crystal & case & method & remark & result & experiment \\
\hline
InGaAs2 with an amorphous Nb0.7Ti0.3O2.35 overlayer & - & r2SCAN with hybrid band edges & a learned potential made the glass; this method failed its lab check & electron barrier 1.396 eV; hole barrier 3.396 eV & - \\
Ga2AsP(001) contacted by TiSi & - & r2SCAN with HSE06 band edges & this method failed a lab check: a barrier's change between two contacts on one III–V crystal; this method failed a lab check: a barrier's change between two nitrides or other such compounds on Si or Ge & electron barrier 0.94 eV; hole barrier 0.87 eV & - \\
AlB2-type YSi2(10-11)/hexagonal AlN(11-20) stack & - & r2SCAN+rVV10 with HSE06 band edges & this method failed a lab check: a barrier's change between two metals on one substrate & electron barrier 2.39 eV; hole barrier 3.26 eV & - \\
RuZn3 on Ge(001) & - & r2SCAN with HSE06 band edges & this method failed its lab check & electron barrier 0.63 eV; hole barrier 0.02 eV & - \\
NiAl(110) on BaF2(111) (fluorite structure) & - & r2SCAN+rVV10 with HSE06 band edges & - & electron barrier 2.64 eV & - \\
cubic Ti2C(100)/tetragonal AgInS2(101) stack & - & r2SCAN+rVV10 with HSE06 band edges & this method failed a lab check: a barrier's change between two metals on one substrate & electron barrier 0.626 eV; hole barrier 0.827 eV & - \\
P-6m2 MoP(10-10) on Pnma CaSc2O4(001) & - & r2SCAN+rVV10 with HSE06 band edges & this method failed a lab check: a barrier's change between two metals on one substrate & electron barrier 1.74 eV; hole barrier 3.45 eV & - \\
cubic TaN(100)/orthorhombic CaTiO3(001) stack & - & r2SCAN+rVV10 with HSE06 band edges & this method failed a lab check: a barrier's change between two metals on one substrate & electron barrier 0.228 eV; hole barrier 3.70 eV & - \\
GaN(10-10) contacted by TaC & - & r2SCAN with HSE06 band edges & this method failed its lab check & electron barrier 0.61 eV; hole barrier 2.54 eV & - \\
6H-SiC(0001) contacted by IrO2 & - & r2SCAN with HSE06 band edges & this method failed its lab check & electron barrier 1.75 eV; hole barrier 1.16 eV & IrO2 on SiC (4H): Schottky barrier for electrons 1.64 eV (298 K, as-deposited contact, zero-bias apparent barrier, I-V) \\
D022 NbGa3(001)/cubic AlAs(100) stack & - & r2SCAN+rVV10 with HSE06 band edges & this method failed a lab check: a barrier's change between two metals on one substrate & electron barrier 1.19 eV; hole barrier 0.79 eV & - \\
cubic FeNi3(110)/trigonal Te(10-10) stack & - & r2SCAN+rVV10 with HSE06 band edges & this method failed a lab check: a barrier's change between two metals on one substrate & electron barrier 0.29 eV; hole barrier 0.13 eV & - \\
Al on InGaAs2(001) & - & r2SCAN with HSE06 band edges & this method failed a lab check: a barrier's change between two contacts on one III–V crystal; this method failed a lab check: a barrier's change between two nitrides or other such compounds on Si or Ge & electron barrier -0.0669 eV; hole barrier 0.586 eV & - \\
Ge(110) contacted by ZrGa2 & - & r2SCAN with HSE06 band edges & this method failed its lab check & electron barrier 0.43 eV; hole barrier 0.22 eV & - \\
Rh(001)/CaF2(111) (fluorite structure) interface & - & r2SCAN+rVV10 with HSE06 band edges & - & electron barrier 4.35 eV & - \\
Ge(001) contacted by VSi2 & - & r2SCAN with HSE06 band edges & - & electron barrier 0.566 eV; hole barrier 0.0865 eV & - \\
amorphous Si0.5Ta0.5O1.93N0.21 on 4H-SiC & - & r2SCAN with hybrid band edges & a learned potential made the glass; this method failed a lab check: barrier for electrons & electron barrier 0.927 eV & - \\
Pt(111)/SrO(001) (rock salt structure) interface & - & r2SCAN+rVV10 with HSE06 band edges & - & electron barrier 3.19 eV & - \\
Fm-3m Al(100) on I-42m Cu2WS4(001) & - & r2SCAN+rVV10 with HSE06 band edges & this method failed a lab check: a barrier's change between two metals on one substrate & electron barrier 0.60 eV; hole barrier 1.71 eV & - \\
Pd(111)/YF3(001) (β-YF3 structure) interface & - & r2SCAN+rVV10 with HSE06 band edges & - & electron barrier 5.24 eV & - \\
anti-ThCr2Si2-type Gd2BiO2(001)/cubic ZnS(100) stack & - & r2SCAN+rVV10 with HSE06 band edges & this method failed a lab check: a barrier's change between two metals on one substrate; 4f levels left out & electron barrier 1.17 eV; hole barrier 2.23 eV & - \\
Be in place of Ga at the interface of Pd(001) on GaN(0001) & 1.42×10¹⁴ per cm² & r2SCAN & the cell has a built-in field; a lone dopant may differ; an idealized interface; this method failed its lab check on Si and Ge & electron barrier 1.29 eV; hole barrier 1.06 eV & - \\
Nb(110)/ScN(001) (rock salt structure) interface & - & r2SCAN+rVV10 with HSE06 band edges & - & electron barrier -0.48 eV & - \\
W(110)/ZrSiO4(100) (zircon structure) interface & - & r2SCAN+rVV10 with HSE06 band edges & - & electron barrier 1.92 eV & - \\
Fm-3m VN(100) on Pna21 BiInO3(010), fit 3 & - & r2SCAN+rVV10 with HSE06 band edges & this method failed a lab check: a barrier's change between two metals on one substrate & electron barrier 1.54 eV; hole barrier 2.30 eV & - \\
c-BN(001) contacted by Ca5Ge3 & - & r2SCAN with HSE06 band edges & this method failed its lab check & electron barrier 3.48 eV; hole barrier 2.30 eV & - \\
amorphous PTaO5 on monolayer WSe2 & - & r2SCAN with hybrid band edges & a learned potential made the glass; this method failed its lab check & electron barrier 0.126 eV; hole barrier 4.515 eV & - \\
ZrB2 on α-Ga2O3(0001) & - & r2SCAN with HSE06 band edges & this method failed its lab check & electron barrier 0.25 eV; hole barrier 4.37 eV & - \\
face-centered cubic Ag(111)/trigonal Ag2BaS2(0001) stack & - & r2SCAN+rVV10 with HSE06 band edges & this method failed a lab check: a barrier's change between two metals on one substrate & electron barrier 0.619 eV; hole barrier 1.37 eV & - \\
AlN(0001) contacted by RhGe & - & r2SCAN with HSE06 band edges & this method failed its lab check & electron barrier 2.47 eV; hole barrier 3.14 eV & - \\
tetragonal Ti3Ge(100)/orthorhombic AlInN2(010) [wurtzite (10-10)] stack & - & r2SCAN+rVV10 with HSE06 band edges & this method failed a lab check: a barrier's change between two metals on one substrate & electron barrier 0.67 eV; hole barrier 1.84 eV & - \\
AlGaSb2(110) contacted by IrSn & - & r2SCAN with HSE06 band edges & this method failed its lab check & electron barrier 0.45 eV; hole barrier 0.40 eV & - \\